## Pd3Al2 (I4/mmm)
r²SCAN results
C11: 200 GPa
C12: 168 GPa
C13: 138 GPa
C33: 236 GPa
C44: 85.9 GPa
C66: 88.4 GPa

## tetragonal Ba<sub>2</sub>Mg<sub>4</sub>Sn<sub>3</sub>Bi (P-4m2, No. 115)
r²SCAN results
C11: 68.9 GPa
C12: 26.0 GPa
C13: 24.8 GPa
C33: 71.2 GPa
C44: 27.9 GPa
C66: 20.5 GPa

## orthorhombic Sr<sub>3</sub>Au<sub>8</sub> (Immm, No. 71)
r²SCAN results
C44: 12.1 GPa
C55: 17.8 GPa
C66: 18.8 GPa

## orthorhombic Ca<sub>2</sub>MnSb<sub>2</sub> (Cmc2<sub>1</sub>, No. 36)
r2SCAN+rVV10 results
C44: 19.2 GPa
C55: 31.8 GPa
C66: 36.9 GPa

## rhombohedral Ba<sub>3</sub>Pt<sub>8</sub>Zn (R3m, No. 160)
r²SCAN results
C11: 157 GPa
C12: 101 GPa
C13: 75.0 GPa
C33: 200 GPa
C44: 27.5 GPa
C14: 10.0 GPa

## tetragonal CaPtSi<sub>3</sub> (I4mm, No. 107)
r²SCAN results
C11: 160 GPa
C12: 72.5 GPa
C13: 89.2 GPa
C33: 197 GPa
C44: 59.3 GPa
C66: 40.3 GPa

## CaAg6Ga2 (P4/mmm)
r²SCAN results
C11: 96.0 GPa
C12: 65.3 GPa
C13: 75.5 GPa
C33: 109 GPa
C44: 43.0 GPa
C66: 29.2 GPa

## Sc2S3 (R-3)
r²SCAN results
C11: 127 GPa
C12: 40.0 GPa
C13: 39.2 GPa
C33: 111 GPa
C44: 36.6 GPa
C14: -0.8 GPa

## tetragonal TaNb<sub>2</sub>Ir (P4<sub>2</sub>/mmc, No. 131)
r²SCAN results
C11: 471 GPa
C12: 133 GPa
C13: 123 GPa
C33: 479 GPa
C44: 90.8 GPa
C66: 94.5 GPa

## C24H38N4NiO4P2S4 (P-1)
r2SCAN+rVV10 results
C45: 7.4 GPa
C46: -5.8 GPa
C56: -2.1 GPa

## AsTeSe2 (P1)
r2SCAN+rVV10 results
C44: 10.5 GPa
C55: 9.7 GPa
C66: 5.4 GPa
C14: -0.3 GPa
C15: 0.6 GPa
C16: 0.3 GPa

## rhombohedral Mn<sub>4</sub>Co<sub>3</sub> (R-3, No. 148)
r²SCAN results
C11: 322 GPa
C12: 98.8 GPa
C13: 86.9 GPa
C33: 336 GPa
C44: 94.0 GPa
C14: -13.7 GPa

## UFe4Al8 (I4/mmm, tetragonal)
r²SCAN results
C11: 270 GPa
C12: 42.5 GPa
C13: 37.4 GPa
C33: 281 GPa
C44: 65.8 GPa
C66: 78.9 GPa

## monoclinic Ba<sub>3</sub>WO<sub>6</sub> (P2<sub>1</sub>/c, No. 14)
r²SCAN results
C44: 33.8 GPa
C55: 29.6 GPa
C66: 47.9 GPa
C15: -6.7 GPa
C25: 13.2 GPa
C35: -10.6 GPa

## tetragonal Zr<sub>4</sub>RhZn (P4/mmm, No. 123)
r²SCAN results
C11: 187 GPa
C12: 96.1 GPa
C13: 94.2 GPa
C33: 154 GPa
C44: 66.5 GPa
C66: 43.5 GPa

## monoclinic Hg<sub>2</sub>SiF<sub>5</sub> (Cm, No. 8)
r2SCAN+rVV10 results
C44: 15.5 GPa
C55: 4.0 GPa
C66: 2.5 GPa
C15: 6.2 GPa
C25: 5.6 GPa
C35: 5.4 GPa

## orthorhombic YB<sub>3</sub>O<sub>6</sub> (Ibam, No. 72)
r²SCAN results
C11: 216 GPa
C12: 76.7 GPa
C13: 71.8 GPa
C22: 262 GPa
C23: 147 GPa
C33: 355 GPa

## hexagonal SrZr<sub>3</sub>N<sub>4</sub> (P6<sub>3</sub>/mmc, No. 194)
r²SCAN results
C11: 394 GPa
C12: 112 GPa
C13: 106 GPa
C33: 400 GPa
C44: 129 GPa

## monoclinic AlTe<sub>2</sub> (C2/m, No. 12)
r2SCAN+rVV10 results
remark: elastically unstable
C11: 23.2 GPa
C12: 0.5 GPa
C13: -1.1 GPa
C22: 121 GPa
C23: 12.1 GPa
C33: 53.9 GPa

## tetragonal Cr<sub>3</sub>Al<sub>4</sub> (I4/mmm, No. 139)
r²SCAN results
C11: 209 GPa
C12: 69.8 GPa
C13: 79.8 GPa
C33: 146 GPa
C44: 145 GPa
C66: 106 GPa

## TiW (Pmma)
r²SCAN results
C11: 277 GPa
C12: 159 GPa
C13: 133 GPa
C22: 268 GPa
C23: 141 GPa
C33: 241 GPa

## orthorhombic MgZrZn<sub>6</sub> (Amm2, No. 38)
r²SCAN results
C44: 19.3 GPa
C55: 52.4 GPa
C66: 61.3 GPa

## monoclinic Sr<sub>2</sub>GeO<sub>4</sub> (P2<sub>1</sub>/c, No. 14)
r²SCAN results
C46: -6.3 GPa

## rhombohedral Ca<sub>2</sub>LaNbO<sub>6</sub> (R3, No. 146)
r²SCAN results
C15: -13.1 GPa